HgGeTeO6 [P312] / r2SCANh / volume 12 Å³ per atom
Co3C [Pnma] / r2SCAN / density 8.69 g/cm³ / energy above competing phases 234 meV/atom / cohesive energy 5.21 eV/atom / states at Fermi level 0.82 per eV per atom [experiment: density 8.07 g/cm³ (X-ray density)]
hexagonal intermetallic CdAuSn [P6_3/mmc] / MACE-MPA-0 (machine-learned potential) / lowest optical phonon at the zone centre (negative if imaginary) 17.89 cm⁻¹
WSe2, doped with 10^19.9 cm⁻³ Nb, grown at 500 °C with anion share 0.6 / VASP (PBEsol with hybrid band edges) / log10 of the holes per cm³ 19.13 / acceptor level 0.139 eV / supersaturation -0.176 eV
orthorhombic barium strontium zirconium oxide BaSrZr2O6 [Imm2] / MS2 (remark: doubtful: the cell may not be fully relaxed) / hole mass (harmonic mean over directions) 1.290 m_e
B20 RhSi [P213] / r2SCAN / net moment 0.0 μB per atom
tetragonal Sn2GeSi [P-4m2], ε_[001] = +1%, uniaxial / PBEsol / bulk modulus 55 GPa
cubic Ga3BAs4 [P-43m] / PET-OMat-S (machine-learned potential) / mean lattice thermal conductivity at 300 K 25.75 W/(m K) / mean lattice thermal conductivity at 300 K with a single isotope of each element 26.37 W/(m K)
monoclinic strontium cobalt ruthenium oxide Sr2CoRuO6 [C2/m] / r2SCAN+U / computed band gap 0.7 eV
orthorhombic Cs2SiP2 [Ibam] / HSE06 / computed band gap 2.0 eV
monoclinic protactinium vanadium oxide Pa2VO6 [C2/c], element: Li / r2SCAN / mean binding energy of Li in the voids 0.25 eV per atom / mean voltage on filling with Li 0.25 V / swelling on filling with Li 2.7 % / Li atoms taken up per formula unit 0.5 / energy above rivals once filled with Li 68 meV per atom
rutile TiO2 [P4_2/mnm] / PBE / mean electronic relative permittivity 7.924 / long-wavelength refractive index (mean over directions) 2.815 [experiment: electronic permittivity 7.3 (rutile, square of refractive index), refractive index 2.7 (rutile, in air)]